DFT results

crystal; symmetry; theory; result
AuCu2GeS4; No. 121; r²SCAN; "field gradient Vzz (Cu) -0.80 ×10²¹ V/m²; field gradient's asymmetry (Cu) 0.00; quadrupole coupling size (Cu) 4.28 MHz; highest NQR line (Cu) 2.14 MHz; field gradient Vzz (Ge) -1.15 ×10²¹ V/m²; field gradient's asymmetry (Ge) 0.00"
Co2ZrSi; Cmcm; r²SCAN; "field gradient Vzz (Co) 5.23 ×10²¹ V/m²; field gradient's asymmetry (Co) 0.33; quadrupole coupling size (Co) 53.1 MHz; highest NQR line (Co) 11.2 MHz; field gradient Vzz (Zr) -2.97 ×10²¹ V/m²; field gradient's asymmetry (Zr) 0.72"
UNa4Se5; No. 87; r2SCAN+rVV10; "field gradient Vzz (Na) 0.58 ×10²¹ V/m²; field gradient's asymmetry (Na) 0.11; quadrupole coupling size (Na) 1.47 MHz; highest NQR line (Na) 0.735 MHz"
CaN2F2; C2/m; r2SCAN+rVV10; "field gradient Vzz (Ca) 5.15 ×10²¹ V/m²; field gradient's asymmetry (Ca) 0.01; quadrupole coupling size (Ca) 5.08 MHz; highest NQR line (Ca) 1.09 MHz; field gradient Vzz (N) -11.5 ×10²¹ V/m²; field gradient's asymmetry (N) 0.02"
CsZn2In2F7; R32; r²SCAN; "field gradient Vzz (Cs) 5.67 ×10²¹ V/m²; field gradient's asymmetry (Cs) 0.00; quadrupole coupling size (Cs) 0.471 MHz; highest NQR line (Cs) 0.101 MHz; field gradient Vzz (Zn) 3.83 ×10²¹ V/m²; field gradient's asymmetry (Zn) 0.00"
Al3Au2Sc3; No. 189; r²SCAN; "field gradient Vzz (Sc) 2.52 ×10²¹ V/m²; field gradient's asymmetry (Sc) 0.75; quadrupole coupling size (Sc) 13.4 MHz; highest NQR line (Sc) 2.70 MHz; field gradient Vzz (Al) -1.94 ×10²¹ V/m²; field gradient's asymmetry (Al) 0.48"
SnNi5P; No. 123; r²SCAN; "field gradient Vzz (Sn) 0.15 ×10²¹ V/m²; field gradient's asymmetry (Sn) 0.00; field gradient Vzz (P) 1.77 ×10²¹ V/m²; field gradient's asymmetry (P) 0.00"
BaSrAuSi3; Fmmm; r²SCAN; "field gradient Vzz (Ba) -6.17 ×10²¹ V/m²; field gradient's asymmetry (Ba) 0.66; quadrupole coupling size (Ba) 35.2 MHz; highest NQR line (Ba) 18.8 MHz; field gradient Vzz (Sr) -1.60 ×10²¹ V/m²; field gradient's asymmetry (Sr) 0.25"
NiWZr2; No. 123; r²SCAN; "field gradient Vzz (Zr) 3.62 ×10²¹ V/m²; field gradient's asymmetry (Zr) 0.00; quadrupole coupling size (Zr) 15.4 MHz; highest NQR line (Zr) 4.62 MHz; field gradient Vzz (W) 19.1 ×10²¹ V/m²; field gradient's asymmetry (W) 0.00"
Zn8RuMg3; No. 156; r²SCAN; "field gradient Vzz (Ru) 2.43 ×10²¹ V/m²; field gradient's asymmetry (Ru) 0.00; quadrupole coupling size (Ru) 27.0 MHz; highest NQR line (Ru) 8.11 MHz"
Ba2LaTaO6; C2/m; r²SCAN; "field gradient Vzz (Ba) -6.27 ×10²¹ V/m²; field gradient's asymmetry (Ba) 0.71; quadrupole coupling size (Ba) 35.8 MHz; highest NQR line (Ba) 19.3 MHz; field gradient Vzz (La) -5.10 ×10²¹ V/m²; field gradient's asymmetry (La) 0.66"
olivine cobalt(II) orthosilicate; -; r2SCAN+U; "field gradient Vzz (Si) 1.61 ×10²¹ V/m²; field gradient's asymmetry (Si) 0.95"
MnScSn2Te5; Cmc21; r2SCAN+rVV10; "field gradient Vzz (Mn) -2.10 ×10²¹ V/m²; field gradient's asymmetry (Mn) 0.71; quadrupole coupling size (Mn) 16.7 MHz; highest NQR line (Mn) 4.64 MHz; field gradient Vzz (Sc) 1.67 ×10²¹ V/m²; field gradient's asymmetry (Sc) 0.26"
Pt5RhW2; No. 38; r²SCAN; field gradient Vzz (Rh) 2.79 ×10²¹ V/m²
BaLa2Pt9; R-3m; r²SCAN; "field gradient Vzz (Ba) 17.8 ×10²¹ V/m²; field gradient's asymmetry (Ba) 0.00; quadrupole coupling size (Ba) 102 MHz; highest NQR line (Ba) 50.9 MHz; field gradient Vzz (La) 3.24 ×10²¹ V/m²; field gradient's asymmetry (La) 0.00"
Na5SiAs3; No. 14; r²SCAN; "field gradient Vzz (Si) -1.33 ×10²¹ V/m²; field gradient's asymmetry (Si) 0.82"